Calculated properties

According to r²SCAN+rVV10, Li2PdH4 [Cmce] has a net spin moment of 0.00 Bohr magnetons per atom. According to PBE, NiMn2O6 [P-31m] has a net spin moment of 0.00 Bohr magnetons per atom. At the r2SCAN level, Cs2TlSrBr5 [Pmc21] shows a net spin moment of 0.00 Bohr magnetons per atom. According to r²SCAN+D3, BiTeI [Pnma] has a net spin moment of 0.00 Bohr magnetons per atom. According to r2SCAN, ZnP4O11 [P21/c] has a net spin moment of 0.00 Bohr magnetons per atom. According to r²SCAN+U, Li2VF4 [Cmmm] has a net spin moment of 0.00 Bohr magnetons per atom. At the PBEsol level, Na2PdH5 [P4/mmm] shows a net spin moment of 0.00 Bohr magnetons per atom. At the PBE level, NaMnSb [P4/nmm] shows a net spin moment of 0.00 Bohr magnetons per atom.